Calculated properties

Bi1 O4 S4 Sb3 [Amm2, orthorhombic] by SOGGA -> unit cell volume (Z = 2) 412.0 Å³
Br1 H1 O1 Sr1 [P6_3mc, hexagonal] by SevenNet-0 (machine-learned potential) -> unit cell volume (Z = 2) 167.7 Å³